{"compound": "UNb₂O₆", "space_group": "C2/m", "method": "r²SCAN+U", "electron density-of-states effective mass [m_e]": 14, "300 K effective density of conduction-band states NC [per cm³]": 1.3e+21, "energy offset of the next same-spin conduction band [eV]": 0.04, "effective mass (holes) [m_e]": 5.8, "density-of-states mass md* for holes [m_e]": 12, "effective density of states in the valence band at 300 K [per cm³]": 1e+21}
{"compound": "V9O22", "space_group": "P21", "method": "r²SCAN+U", "electron density-of-states effective mass [m_e]": 13, "300 K effective density of conduction-band states NC [per cm³]": 1.2e+21, "energy offset of the next same-spin conduction band [eV]": 0.00, "spin splitting between the conduction band edges [eV]": 0.05, "effective mass (holes) [m_e]": 24, "density-of-states mass md* for holes [m_e]": 9.3}
{"compound": "As2O2Cl6", "space_group": "P21/c", "method": "r²SCAN+rVV10", "electron density-of-states effective mass [m_e]": 1.1, "300 K effective density of conduction-band states NC [per cm³]": 2.9e+19, "E_CB2 − E_CB1 [eV]": 0.21, "effective mass (holes) [m_e]": 13, "density-of-states mass md* for holes [m_e]": 20, "effective density of states in the valence band at 300 K [per cm³]": 2.3e+21}
{"compound": "C₄₄H₂₈LiN₄", "space_group": "P-1", "method": "r²SCAN+rVV10", "electron density-of-states effective mass [m_e]": 6.7, "300 K effective density of conduction-band states NC [per cm³]": 4.3e+20, "energy offset of the next same-spin conduction band [eV]": 1.47, "effective mass (holes) [m_e]": 18, "density-of-states mass md* for holes [m_e]": 8.0}
{"compound": "Ag2CdO4", "space_group": "I41/a", "method": "r2SCAN", "electron density-of-states effective mass [m_e]": 3.0, "300 K effective density of conduction-band states NC [per cm³]": 1.3e+20, "E_CB2 − E_CB1 [eV]": 0.75, "effective mass (holes) [m_e]": 5.0, "density-of-states mass md* for holes [m_e]": 15, "effective density of states in the valence band at 300 K [per cm³]": 1.4e+21}
{"compound": "KAgMnCl₄", "space_group": "P2₁/m", "method": "r²SCAN+U+rVV10", "electron density-of-states effective mass [m_e]": 0.47, "300 K effective density of conduction-band states NC [per cm³]": 8.1e+18, "energy offset of the next same-spin conduction band [eV]": 0.81, "effective mass (holes) [m_e]": 3.9, "density-of-states mass md* for holes [m_e]": 7.6, "effective density of states in the valence band at 300 K [per cm³]": 5.2e+20}
{"compound": "K3Ba2UTe6", "space_group": "C2/m", "method": "r²SCAN+rVV10", "electron density-of-states effective mass [m_e]": 8.2, "300 K effective density of conduction-band states NC [per cm³]": 5.9e+20, "energy offset of the next same-spin conduction band [eV]": 0.00, "effective mass (holes) [m_e]": 1.9, "density-of-states mass md* for holes [m_e]": 3.6, "effective density of states in the valence band at 300 K [per cm³]": 1.7e+20}
{"compound": "Tl₂TcCl₆", "space_group": "Fm-3m", "method": "r²SCAN+rVV10", "electron density-of-states effective mass [m_e]": 1.9, "300 K effective density of conduction-band states NC [per cm³]": 6.5e+19, "energy offset of the next same-spin conduction band [eV]": 0.11, "effective mass (holes) [m_e]": 2.5, "density-of-states mass md* for holes [m_e]": 3.9, "effective density of states in the valence band at 300 K [per cm³]": 2e+20}
{"compound": "SrHgBr4", "space_group": "I41/a", "method": "r²SCAN+rVV10", "electron density-of-states effective mass [m_e]": 0.37, "300 K effective density of conduction-band states NC [per cm³]": 5.5e+18, "E_CB2 − E_CB1 [eV]": 1.12, "effective mass (holes) [m_e]": 4.2, "density-of-states mass md* for holes [m_e]": 11, "effective density of states in the valence band at 300 K [per cm³]": 9.6e+20}
{"compound": "Na₂MnTe₂", "space_group": "Ibam", "method": "r²SCAN+rVV10", "electron density-of-states effective mass [m_e]": 1.0, "300 K effective density of conduction-band states NC [per cm³]": 2.6e+19, "energy offset of the next same-spin conduction band [eV]": 0.12, "effective mass (holes) [m_e]": 2.5, "density-of-states mass md* for holes [m_e]": 4.9, "effective density of states in the valence band at 300 K [per cm³]": 2.7e+20}
{"compound": "Na₂LiCrH₆", "space_group": "Fm-3m", "method": "r2SCAN", "electron density-of-states effective mass [m_e]": 3.8, "300 K effective density of conduction-band states NC [per cm³]": 1.8e+20, "energy offset of the next same-spin conduction band [eV]": 0.00, "density-of-states mass md* for holes [m_e]": 43, "effective density of states in the valence band at 300 K [per cm³]": 7.1e+21, "VB1–VB2 splitting in the spin channel of the VBM [eV]": 0.00}
{"compound": "Ag₂MnCl₄", "space_group": "I-42m", "method": "r²SCAN+U+rVV10", "electron density-of-states effective mass [m_e]": 0.40, "300 K effective density of conduction-band states NC [per cm³]": 6.5e+18, "energy offset of the next same-spin conduction band [eV]": 1.45, "effective mass (holes) [m_e]": 3.6, "density-of-states mass md* for holes [m_e]": 4.9, "effective density of states in the valence band at 300 K [per cm³]": 2.7e+20}
{"compound": "SrLaON", "space_group": "Pbcm", "method": "r2SCAN", "electron density-of-states effective mass [m_e]": 1.1, "300 K effective density of conduction-band states NC [per cm³]": 2.8e+19, "E_CB2 − E_CB1 [eV]": 0.01, "effective mass (holes) [m_e]": 1.0, "density-of-states mass md* for holes [m_e]": 2.9, "effective density of states in the valence band at 300 K [per cm³]": 1.2e+20}
{"compound": "CaPdF₆", "space_group": "R-3", "method": "r2SCAN", "electron density-of-states effective mass [m_e]": 16, "300 K effective density of conduction-band states NC [per cm³]": 1.5e+21, "E_CB2 − E_CB1 [eV]": 0.00, "effective mass (holes) [m_e]": 7.0, "density-of-states mass md* for holes [m_e]": 22, "effective density of states in the valence band at 300 K [per cm³]": 2.6e+21}
{"compound": "Ag₂MnF₈", "space_group": "C2/m", "method": "r²SCAN+U", "electron density-of-states effective mass [m_e]": 12, "300 K effective density of conduction-band states NC [per cm³]": 1.1e+21, "energy offset of the next same-spin conduction band [eV]": 0.06, "effective mass (holes) [m_e]": 2.9, "density-of-states mass md* for holes [m_e]": 6.4, "effective density of states in the valence band at 300 K [per cm³]": 4.1e+20}
{"compound": "SrMoON₂", "space_group": "P2₁/c", "method": "r2SCAN", "electron density-of-states effective mass [m_e]": 1.6, "300 K effective density of conduction-band states NC [per cm³]": 5e+19, "E_CB2 − E_CB1 [eV]": 0.00, "effective mass (holes) [m_e]": 1.3, "density-of-states mass md* for holes [m_e]": 1.3, "effective density of states in the valence band at 300 K [per cm³]": 3.9e+19}